Simulation summary

r²SCAN predicts that intermetallic Ni2CuZn2Bi [P4/nmm] has a unit cell volume of 186.4 Å³ and a number of formula units Z of 2.
r2SCAN+rVV10 gives ruthenium germanide (RuGe4) [P3121] a cell volume V of 258.2 Å³, a number of formula units Z of 3 and a volume per atom of 17.21 Å³.